{"compound": "cubic perovskite RbUO3", "method": "r2SCAN+U", "S_vib(50 K) [J/(mol K)]": 11.0, "S_vib(100 K) [J/(mol K)]": 40.5, "S_vib(200 K) [J/(mol K)]": 96.0, "S_vib(298 K) [J/(mol K)]": 137.0, "S_vib(600 K) [J/(mol K)]": 218.0, "S_vib(1000 K) [J/(mol K)]": 280.0}
{"compound": "CdCN2", "space_group": "R-3m", "method": "r2SCAN meta-GGA", "S_vib(50 K) [J/(mol K)]": 8.0, "S_vib(100 K) [J/(mol K)]": 25.6, "S_vib(200 K) [J/(mol K)]": 58.8, "S_vib(298 K) [J/(mol K)]": 84.4, "S_vib(600 K) [J/(mol K)]": 138.0, "S_vib(1000 K) [J/(mol K)]": 183.2}
{"compound": "Ba3SbBO3", "space_group": "P6_3/mmc", "method": "r2SCAN+rVV10", "S_vib(50 K) [J/(mol K)]": 36.8, "S_vib(100 K) [J/(mol K)]": 99.2, "S_vib(200 K) [J/(mol K)]": 188.8, "S_vib(298 K) [J/(mol K)]": 249.6, "S_vib(600 K) [J/(mol K)]": 370.4, "S_vib(1000 K) [J/(mol K)]": 466.4}
{"compound": "SbTe", "space_group": "P-3m1", "method": "r2SCAN+rVV10", "S_vib(50 K) [J/(mol K)]": 19.0, "S_vib(100 K) [J/(mol K)]": 44.6, "S_vib(200 K) [J/(mol K)]": 76.4, "S_vib(298 K) [J/(mol K)]": 95.8, "S_vib(600 K) [J/(mol K)]": 130.4, "S_vib(1000 K) [J/(mol K)]": 155.8}
{"compound": "MnPO4", "space_group": "C2/c", "method": "r2SCAN+U", "S_vib(50 K) [J/(mol K)]": 3.6, "S_vib(100 K) [J/(mol K)]": 18.0, "S_vib(200 K) [J/(mol K)]": 54.0, "S_vib(298 K) [J/(mol K)]": 87.6, "S_vib(600 K) [J/(mol K)]": 167.4, "S_vib(1000 K) [J/(mol K)]": 237.0}
{"compound": "Cd4Te3Se", "space_group": "R3m", "method": "r2SCAN+rVV10", "S_vib(50 K) [J/(mol K)]": 85.6, "S_vib(100 K) [J/(mol K)]": 177.6, "S_vib(200 K) [J/(mol K)]": 300.0, "S_vib(298 K) [J/(mol K)]": 376.8, "S_vib(600 K) [J/(mol K)]": 514.4, "S_vib(1000 K) [J/(mol K)]": 616.0}
{"compound": "NdNiAl", "space_group": "P-62m", "method": "r2SCAN meta-GGA", "S_vib(50 K) [J/(mol K)]": 12.0, "S_vib(100 K) [J/(mol K)]": 38.1, "S_vib(200 K) [J/(mol K)]": 79.2, "S_vib(298 K) [J/(mol K)]": 106.5, "S_vib(600 K) [J/(mol K)]": 157.2, "S_vib(1000 K) [J/(mol K)]": 195.0}
{"compound": "MnInCrO4", "space_group": "Imma", "method": "r2SCAN+U", "S_vib(50 K) [J/(mol K)]": 6.3, "S_vib(100 K) [J/(mol K)]": 27.3, "S_vib(200 K) [J/(mol K)]": 79.8, "S_vib(298 K) [J/(mol K)]": 128.1, "S_vib(600 K) [J/(mol K)]": 233.8, "S_vib(1000 K) [J/(mol K)]": 319.2}
{"compound": "TlHgAsS3", "space_group": "Cmce", "method": "r2SCAN+rVV10", "S_vib(50 K) [J/(mol K)]": 59.4, "S_vib(100 K) [J/(mol K)]": 116.4, "S_vib(200 K) [J/(mol K)]": 196.8, "S_vib(298 K) [J/(mol K)]": 250.8, "S_vib(600 K) [J/(mol K)]": 351.6, "S_vib(1000 K) [J/(mol K)]": 427.2}
{"compound": "α-KAlH4", "method": "r2SCAN meta-GGA", "S_vib(50 K) [J/(mol K)]": 15.0, "S_vib(100 K) [J/(mol K)]": 40.8, "S_vib(200 K) [J/(mol K)]": 81.0, "S_vib(298 K) [J/(mol K)]": 111.6, "S_vib(600 K) [J/(mol K)]": 180.6, "S_vib(1000 K) [J/(mol K)]": 243.0}
{"compound": "Li6WN4", "space_group": "P4_2/nmc", "method": "r2SCAN meta-GGA", "S_vib(50 K) [J/(mol K)]": 4, "S_vib(100 K) [J/(mol K)]": 23, "S_vib(200 K) [J/(mol K)]": 84, "S_vib(298 K) [J/(mol K)]": 148, "S_vib(600 K) [J/(mol K)]": 305, "S_vib(1000 K) [J/(mol K)]": 436}
{"compound": "Ba2NdNbO6", "space_group": "C2/m", "method": "r2SCAN meta-GGA", "S_vib(50 K) [J/(mol K)]": 32, "S_vib(100 K) [J/(mol K)]": 92, "S_vib(200 K) [J/(mol K)]": 197, "S_vib(298 K) [J/(mol K)]": 275, "S_vib(600 K) [J/(mol K)]": 434, "S_vib(1000 K) [J/(mol K)]": 557}
{"compound": "SrTi4O8", "space_group": "P-1", "method": "r2SCAN+U", "S_vib(50 K) [J/(mol K)]": 14, "S_vib(100 K) [J/(mol K)]": 52, "S_vib(200 K) [J/(mol K)]": 146, "S_vib(298 K) [J/(mol K)]": 233, "S_vib(600 K) [J/(mol K)]": 426, "S_vib(1000 K) [J/(mol K)]": 585}
{"compound": "LiUO2(AsO4)·4H2O", "space_group": "P4/n", "method": "r2SCAN+rVV10", "S_vib(50 K) [J/(mol K)]": 34, "S_vib(100 K) [J/(mol K)]": 99, "S_vib(200 K) [J/(mol K)]": 227, "S_vib(298 K) [J/(mol K)]": 334, "S_vib(600 K) [J/(mol K)]": 580, "S_vib(1000 K) [J/(mol K)]": 792}
{"compound": "VO2", "space_group": "P-1", "method": "r2SCAN+U", "S_vib(50 K) [J/(mol K)]": 1.8, "S_vib(100 K) [J/(mol K)]": 9.3, "S_vib(200 K) [J/(mol K)]": 29.4, "S_vib(298 K) [J/(mol K)]": 48.6, "S_vib(600 K) [J/(mol K)]": 92.1, "S_vib(1000 K) [J/(mol K)]": 128.1, "experimental value": "VO2 (α): standard entropy 12.32 cal/(mol K) (298 K)"}
{"compound": "MnGaAlO4", "space_group": "Cmcm", "method": "r2SCAN+U", "S_vib(50 K) [J/(mol K)]": 5.6, "S_vib(100 K) [J/(mol K)]": 26.6, "S_vib(200 K) [J/(mol K)]": 77.0, "S_vib(298 K) [J/(mol K)]": 121.8, "S_vib(600 K) [J/(mol K)]": 223.3, "S_vib(1000 K) [J/(mol K)]": 308.0}